First-principles data

Formula	Symmetry	System	Functional	Remark	Cleavage energy [J/m²]
orthorhombic GeSe	-	two-dimensional (2D) nanosheet, number of layers: 2	rev-vdW-DF2	-	0.50
GeS	#160	two-dimensional (2D) nanosheet, 1L nanosheet	LDA	-	0.52
MoSeTe	#186	two-dimensional (2D) nanosheet, 1L nanosheet	PET-OMat-S+D3(BJ) (machine-learned potential)	-	0.59
CdI2-type GeI₂	-	two-dimensional (2D) nanosheet, number of layers: 3	rev-vdW-DF2	-	0.24
3R-NbS₂	-	two-dimensional (2D) nanosheet, number of layers: 2	PBE+D3(BJ)	-	0.57
Zn2NCl	P3m1	sheet, 1 layer	PET-OMAD-S+D3(BJ) (machine-learned potential)	-	0.47
WSSe	#156	two-dimensional (2D) nanosheet, number of layers: 2	PBE+D3(BJ)	-	0.60
Hf2SnS3Se3	Cm	sheet, 1 layer	PET-OMat-S+D3(BJ) (machine-learned potential)	-	0.37
BiSbS3	Cm	sheet, 2 layers	PBE+D3(BJ)	-	0.34
GaAsP₂	#8	two-dimensional (2D) nanosheet, number of layers: 2	PET-OMat-S+D3(BJ) (machine-learned potential)	-	0.86
FeMnSSe	#25	two-dimensional (2D) nanosheet, 1L nanosheet	rVV10	doubtful	0.47
rhombohedral SbI3	R-3	sheet, 1 layer	r2SCAN+D3(BJ)	-	0.18
ordered In₀.₅Ga₀.₅S	#160	two-dimensional (2D) nanosheet, 1L nanosheet	SevenNet-l3i5+D3(BJ) (machine-learned potential)	-	0.27
AgAlCl4	C2/m	sheet, 2 layers	PBE+D3(BJ)	-	0.22
tetragonal SnO	-	two-dimensional (2D) nanosheet, 1L nanosheet	r2SCAN+rVV10	-	0.50
α-AgF₂	-	two-dimensional (2D) nanosheet, number of layers: 2	rev-vdW-DF2	-	0.54